Simulation summary

When In₂AsP(110) contacted by Tb is calculated with r2SCAN meta-GGA, the areal energy density of the interface is -3.45 J m-2.

We ran r2SCAN meta-GGA on VRu₂Rh₅ (Fmm2, orthorhombic) and found that its ρλ product along the least favorable axis is 10.2 ×10⁻¹⁶ Ω m².

When P4/mmm TiAl(001) on top of C2/m Ga₄GeO₈(001), lattice match 2 is calculated with r2SCAN+rVV10, the shortest interfacial contact distance is 1.96 Å and the interfacial dipole is -0.667 eV.

When ZnGa₃Al₂ (P1̄, triclinic) is calculated with r2SCAN meta-GGA, the interband ε_2 at 3 eV is 8.2 and the interband ε_2 at 5 eV is 1.4.